At the r2SCAN meta-GGA level, Ti2TeS2 [P21/m] shows a N(EF) of 0.082 per eV per atom.
At the r2SCAN+rVV10 level, Sr7Sb3O2 [I4/mmm] shows a N(EF) of 0.29 per eV per atom.